Ag2 F6 Mn1 Pd1 [P21/c, monoclinic] by r2SCAN+U => cell volume 273.6 Å³, number of atoms in the cell 20
In1 Pd1 Sr1 [Pnma, orthorhombic] by r²SCAN => cell volume (12 atoms) 298.9 Å³